First-principles data

Cs2LiPdF6 (space group C2/m)
functional: r2SCAN shifted to the HSE06 gap
refractive index in the long-wavelength limit: 1.59
electronic dielectric constant: 2.54
RI at 589 nm: 1.62
optical anisotropy Δn in the long-wavelength limit: 0.057
birefringence value (Δn) at λ = 589 nm: 0.061
direct absorption onset at α = 1 μm⁻¹: 2.65 eV